Within PET-OMat-S (machine-learned potential), Co4IrTi in F-43m, #216 is found to have a G_VRH of 86.39 GPa, an E_Hill of 226.9 GPa, a C11 of 311.4 GPa, a C12 of 148.1 GPa, a C44 of 89.71 GPa and a polycrystalline Poisson's ratio ν (Hill average) of 0.313.
Within MACE-MPA-0 (machine-learned potential), HfGa2BaO6 in P4/mmm, #123 is found to have a G_VRH of 74.80 GPa, an E_Hill of 194.9 GPa, a C11 of 256.2 GPa, a C12 of 152.4 GPa, a C13 of 103.0 GPa and a C33 of 256.4 GPa.
B5N2P2Sb in R3m, #160 was studied in PET-OMat-S (machine-learned potential), where its G_VRH equals 43.62 GPa, its E_Hill equals 119.8 GPa, its C11 equals 180.2 GPa, its C12 equals 154.4 GPa, its C13 equals 98.20 GPa and its C33 equals 374.6 GPa.
Within MACE-MPA-0 (machine-learned potential), ZrScGe2As2 in P4mm, #99 is found to have a G_VRH of 30.65 GPa, an E_Hill of 81.80 GPa, a C11 of 179.6 GPa, a C12 of 72.69 GPa, a C13 of 35.28 GPa and a C33 of 121.0 GPa.
Mg3CdSTe3 in R3m, #160 was studied in PET-MAD-S 1.6 (machine-learned potential), where its G_VRH equals 14.60 GPa, its E_Hill equals 39.14 GPa, its C11 equals 66.10 GPa, its C12 equals 30.90 GPa, its C13 equals 27.72 GPa and its C33 equals 62.67 GPa.
Within PBEsol, Ag2SrBaP2 in P-3m1, #164 is found to have a G_VRH of 38.25 GPa, an E_Hill of 95.04 GPa, a C11 of 136.8 GPa, a C12 of 43.42 GPa, a C13 of 34.28 GPa and a C33 of 78.51 GPa.
Within EAM (force field), Ag3Pd8 in C2/m, #12 is found to have a G_VRH of 42.24 GPa, an E_Hill of 117.0 GPa, a polycrystalline Poisson's ratio ν (Hill average) of 0.385, a polycrystalline P-wave velocity of 4.399 km s⁻¹, a vt (polycrystal) of 1.903 km s⁻¹ and an elastic Debye temperature θD of 258.3 K.
Within MACE-MPA-0 (machine-learned potential), Rb2KTlCl4 in P2/m is found to have a G_VRH of 9.35 GPa, an E_Hill of 23.98 GPa, a polycrystalline Poisson's ratio ν (Hill average) of 0.283, a polycrystalline P-wave velocity of 3.085 km s⁻¹, a vt (polycrystal) of 1.698 km s⁻¹ and an elastic Debye temperature θD of 171.2 K.